{"compound": "tetragonal LaSF(001) on top of orthorhombic YCuS2(100)", "method": "r2SCAN+rVV10", "work of separation [J/m²]": 0.85, "shortest distance across [Å]": 2.78, "interface dipole [eV]": -0.31}
{"compound": "R-3 CaSnO3(10-14) on P4mm BaTiO3(110)", "method": "r2SCAN+rVV10", "work of separation [J/m²]": 1.71, "shortest distance across [Å]": 2.04, "interface dipole [eV]": 0.410}
{"compound": "W(110) [Im-3m] on top of hexagonal TaGe2(10-10)", "method": "r2SCAN+rVV10", "work of separation [J/m²]": 4.21, "shortest distance across [Å]": 2.55, "contact potential [eV]": 0.822}
{"compound": "hexagonal V2AlC(0001) on top of trigonal La2O3(0001)", "method": "r2SCAN+rVV10", "remark": "this method failed a lab check: work of separation", "work of separation [J/m²]": 1.86}
{"compound": "tetragonal AlInP2(100) [zincblende (110)] on top of tetragonal AlGaAs2(100) [zincblende (110)]", "method": "r2SCAN+rVV10", "work of separation [J/m²]": 2.14, "shortest distance across [Å]": 2.36, "interface dipole [eV]": 0.08}
{"compound": "Rh(001) on TiSi-ended Ti5Si3(10−11) (Mn5Si3 structure)", "method": "r2SCAN+rVV10", "remark": "this method failed its lab check", "work of separation [J/m²]": 6.01, "work of adhesion (at most twice the metal's surface energy) [J/m²]": 6.01, "contact angle [degrees]": 17}
{"compound": "scheelite-type BaWO4(001)–W(110) interface", "method": "r2SCAN+rVV10", "remark": "this method failed a lab check: a work of adhesion's change between two substrates", "work of separation [J/m²]": 1.34, "work of adhesion (at most twice the metal's surface energy) [J/m²]": 1.34, "contact angle [degrees]": 131}
{"compound": "trigonal Co2AlSi2(01-11) on top of monoclinic MoO2(010), coincidence cell 2", "method": "r2SCAN+rVV10", "work of separation [J/m²]": 1.70, "shortest distance across [Å]": 1.68, "contact potential [eV]": -1.47}